r2SCAN predicts that RuNi4Zr (F-43m) has a reflection dip wavelength λ_dip of 420 nm and a reflectance at the dip minimum of 53 %. r2SCAN predicts that Zn3Rh2Mg2 (C2/m) has a reflection dip wavelength λ_dip of 420 nm and a reflectance at the dip minimum of 40 %. r2SCAN+rVV10 gives InSrCs2Sb2 (Ibam) a reflection dip wavelength λ_dip of 440 nm and a reflectance at the dip minimum of 30 %. r2SCAN predicts that Y2RuIr (P4/mmm) has a reflection dip wavelength λ_dip of 400 nm and a reflectance at the dip minimum of 35 %. r2SCAN predicts that WNb2Ta3 (Imma) has a reflection dip wavelength λ_dip of 550 nm and a reflectance at the dip minimum of 46 %. r2SCAN gives NaTlN (C2/m) a reflection dip wavelength λ_dip of 500 nm and a reflectance at the dip minimum of 58 %. r2SCAN predicts that NiAgSe2 (P6_3/mmc) has a reflection dip wavelength λ_dip of 690 nm and a reflectance at the dip minimum of 31 %. r2SCAN predicts that GaPtLu (Pnma) has a reflection dip wavelength λ_dip of 440 nm and a reflectance at the dip minimum of 39 %. r2SCAN predicts that IrBaSi (Cmce) has a reflection dip wavelength λ_dip of 520 nm and a reflectance at the dip minimum of 34 %. r2SCAN predicts that Ta2BAs (P6_3/mmc) has a reflection dip wavelength λ_dip of 460 nm and a reflectance at the dip minimum of 40 %. r2SCAN gives SrNb2Ir2 (I4/mmm) a reflection dip wavelength λ_dip of 570 nm and a reflectance at the dip minimum of 42 %. r2SCAN+rVV10 gives La6As3SeS2 (C2/m) a reflection dip wavelength λ_dip of 390 nm and a reflectance at the dip minimum of 24 %. r2SCAN+rVV10 predicts that Bi2GaIn4 (Cmmm) has a reflection dip wavelength λ_dip of 460 nm and a reflectance at the dip minimum of 73 %. r2SCAN gives Mg3Ag7Ga2 (I4/mmm) a reflection dip wavelength λ_dip of 410 nm and a reflectance at the dip minimum of 61 %. r2SCAN predicts that Ti8C3N4 (C2/m) has a reflection dip wavelength λ_dip of 390 nm and a reflectance at the dip minimum of 37 %. r2SCAN predicts that GaZn4Au3Y2 (P-4m2) has a reflection dip wavelength λ_dip of 420 nm and a reflectance at the dip minimum of 40 %. r2SCAN predicts that Zn3SrBa2 (P4/mmm) has a reflection dip wavelength λ_dip of 670 nm and a reflectance at the dip minimum of 57 %. r2SCAN gives AlGa3Rh4La2 (P-4m2) a reflection dip wavelength λ_dip of 640 nm and a reflectance at the dip minimum of 51 %. r2SCAN predicts that ZnAu2Cu (P4/mmm) has a reflection dip wavelength λ_dip of 420 nm and a reflectance at the dip minimum of 48 %. r2SCAN gives CuCrSrAs2 (I-4m2) a reflection dip wavelength λ_dip of 410 nm and a reflectance at the dip minimum of 31 %. r2SCAN gives Al3Zn2Ca (P6/mmm) a reflection dip wavelength λ_dip of 510 nm and a reflectance at the dip minimum of 64 %. r2SCAN gives Rh3Ho5 (P6_3/mcm) a reflection dip wavelength λ_dip of 460 nm and a reflectance at the dip minimum of 50 %. r2SCAN gives Pt9ZrMg2 (P4/mmm) a reflection dip wavelength λ_dip of 720 nm and a reflectance at the dip minimum of 53 %. r2SCAN gives CuCo2Ti (Fm-3m) a reflection dip wavelength λ_dip of 630 nm and a reflectance at the dip minimum of 50 %.